Calculated properties

monoclinic MnH2P2O7 (space group C2/c, no. 15), 600 K | r2SCAN+U | cubic anharmonicity of the forces at classical thermal amplitudes as a percentage of the harmonic term 19
monoclinic Sr2GaNbO6 (space group C2/m, no. 12), 300 K | r²SCAN | cubic anharmonicity of the forces at classical thermal amplitudes as a percentage of the harmonic term 13 | four-phonon scattering as a percentage of all scattering of heat-carrying phonons 15 | off-diagonal contribution to lattice thermal conductivity in percent 14
Be(OH)2 (space group P212121), at 300 K | r²SCAN | cubic anharmonicity of the forces at classical thermal amplitudes as a percentage of the harmonic term 17
monoclinic Ag2InGaTe2Se2 (space group C2, no. 5), 300 K | r2SCAN+rVV10 | cubic anharmonicity of the forces at classical thermal amplitudes as a percentage of the harmonic term 23 | four-phonon scattering as a percentage of all scattering of heat-carrying phonons 33 | off-diagonal contribution to lattice thermal conductivity in percent 19
BaCa2Ti2H14 (space group I4/mmm), at 600 K | r²SCAN | cubic anharmonicity of the forces at classical thermal amplitudes as a percentage of the harmonic term 23 | four-phonon scattering as a percentage of all scattering of heat-carrying phonons 13 | off-diagonal contribution to lattice thermal conductivity in percent 12
Ba4Ir3TaO12 (space group R-3m), at 300 K | r²SCAN | cubic anharmonicity of the forces at classical thermal amplitudes as a percentage of the harmonic term 15 | four-phonon scattering as a percentage of all scattering of heat-carrying phonons 8 | off-diagonal contribution to lattice thermal conductivity in percent 8
hexagonal Ge2Sb2Te5 (space group P-3m1, no. 164), 300 K | r2SCAN+rVV10 | cubic anharmonicity of the forces at classical thermal amplitudes as a percentage of the harmonic term 20 | four-phonon scattering as a percentage of all scattering of heat-carrying phonons 11 | off-diagonal contribution to lattice thermal conductivity in percent 8
Fe5Al8 (space group I-43m), at 300 K | r²SCAN | cubic anharmonicity of the forces at classical thermal amplitudes as a percentage of the harmonic term 15 | four-phonon scattering as a percentage of all scattering of heat-carrying phonons 7 | off-diagonal contribution to lattice thermal conductivity in percent 38
MgFeInO4 (space group Imma), at 600 K | r2SCAN+U | cubic anharmonicity of the forces at classical thermal amplitudes as a percentage of the harmonic term 24 | four-phonon scattering as a percentage of all scattering of heat-carrying phonons 7 | off-diagonal contribution to lattice thermal conductivity in percent 6
MgCrSe2 (space group P4/mmm), at 300 K | r²SCAN | cubic anharmonicity of the forces at classical thermal amplitudes as a percentage of the harmonic term 21 | four-phonon scattering as a percentage of all scattering of heat-carrying phonons 14 | off-diagonal contribution to lattice thermal conductivity in percent 2
orthorhombic SrCaZnAs2 (space group Cmc2_1, no. 36), 300 K | r2SCAN+rVV10 | cubic anharmonicity of the forces at classical thermal amplitudes as a percentage of the harmonic term 18 | four-phonon scattering as a percentage of all scattering of heat-carrying phonons 7 | off-diagonal contribution to lattice thermal conductivity in percent 6
SrSc2O4 (space group Fd-3m), at 300 K | r²SCAN | cubic anharmonicity of the forces at classical thermal amplitudes as a percentage of the harmonic term 15 | four-phonon scattering as a percentage of all scattering of heat-carrying phonons 4 | off-diagonal contribution to lattice thermal conductivity in percent 10
orthorhombic CuMnSbS4 (space group Imma, no. 74), 300 K | r²SCAN | cubic anharmonicity of the forces at classical thermal amplitudes as a percentage of the harmonic term 21 | four-phonon scattering as a percentage of all scattering of heat-carrying phonons 6 | off-diagonal contribution to lattice thermal conductivity in percent 6
hexagonal BaCuP (space group P-6m2, no. 187), 300 K | r²SCAN | cubic anharmonicity of the forces at classical thermal amplitudes as a percentage of the harmonic term 20 | four-phonon scattering as a percentage of all scattering of heat-carrying phonons 6 | off-diagonal contribution to lattice thermal conductivity in percent 1
monoclinic BaMg3TiN4 (space group Cm, no. 8), 600 K | r²SCAN | cubic anharmonicity of the forces at classical thermal amplitudes as a percentage of the harmonic term 21 | four-phonon scattering as a percentage of all scattering of heat-carrying phonons 9 | off-diagonal contribution to lattice thermal conductivity in percent 10
Y2Be2FeSi2O10 (space group P21/c), at 300 K | r2SCAN+U | cubic anharmonicity of the forces at classical thermal amplitudes as a percentage of the harmonic term 13 | four-phonon scattering as a percentage of all scattering of heat-carrying phonons 5 | off-diagonal contribution to lattice thermal conductivity in percent 10